Within r2SCAN+rVV10, glassy Zr0.57Ti0.22Y0.21Ox (remark: a learned potential made the glass; this method failed its lab check; its conductivities tend to be low) is found to have a Allen-Feldman thermal conductivity (100 K) of 0.497 W/(m K), a Allen-Feldman thermal conductivity (150 K) of 0.710 W/(m K), a Allen-Feldman thermal conductivity (200 K) of 0.862 W/(m K), a Allen-Feldman thermal conductivity (250 K) of 0.968 W/(m K), a Allen-Feldman thermal conductivity (400 K) of 1.13 W/(m K) and a Allen-Feldman thermal conductivity (500 K) of 1.18 W/(m K).
K4P3 [Cmcm] was studied in r2SCAN+rVV10, where its shear modulus equals 13.6 GPa, its Young's modulus equals 33.6 GPa, its Poisson ratio equals 0.24, its density equals 2.02 g/cm³, its hydrostatic bulk modulus equals 20.9 GPa and its universal anisotropy index equals 0.47.
RbPr2CuS4 [Cmcm, #63] was studied in r2SCAN+rVV10 (remark: 4f levels left out), where its energy above hull equals 0.0 meV/atom and its density equals 4.57 g/cm³.
Within r2SCAN with HSE06's shift, glassy Hf0.42Zr0.39Al0.19Ox (remark: a learned potential made the glass) is found to have a calculated Tauc gap of 5.287 eV and a refractive index at 633 nm of 2.084.
Na3LiAg4F8 [C2/m, #12] was studied in r2SCAN shifted to the HSE06 gap, where its onset of direct absorption at 1 per μm equals 3.91 eV, its calculated onset above band gap equals 0.69 eV, its onset of direct absorption at 10 per μm equals 5.60 eV, its direct absorption at 589 nm equals 0.00 per μm and its efficiency of an ideal solar cell 0.5 μm thick by direct absorption equals 0.4 %.
Within r2SCAN+rVV10 shifted to the HSE06 gap, (NH3)2·H2O [P21/c] is found to have a refractive index at long wavelengths of 1.47, an electronic permittivity of 2.16, a refractive index at 589 nm of 1.48, a birefringence at long wavelengths of 0.043, a birefringence at 589 nm of 0.046 and a Abbe number of 68.
Nb2W(001) surface [I4/mmm, #139] (19.4 Å film) was studied in HSE03, where its work function equals 3.87 eV.
In2ZrF6(010) surface [C2/m, #12] (15.5 Å film) was studied in HSE12s, where its calculated band gap equals 3.89 eV.
Within G0W0 with spin-orbit coupling, triclinic Rb-feldspar (RbAlSi3O8) is found to have a calculated band gap of 8.65 eV.
CaRhIn [Pnma] was studied in r2SCAN, where its field gradient Vzz (In) equals -6.37 ×10²¹ V/m², its field gradient's asymmetry (In) equals 0.30, its quadrupole coupling size (In) equals 119 MHz and its highest NQR line (In) equals 19.7 MHz.
Sb6S4Se2Te3 [Cm, #8] was studied in rev-vdW-DF2 (remark: doubtful: the gap is so narrow that the bands may be inverted), where its mean electron mass equals 0.32 m_e.
Within r2SCAN+rVV10, AgCu2SbO4 [C2/c, #15] is found to have an energy of formation of -0.86 eV/atom.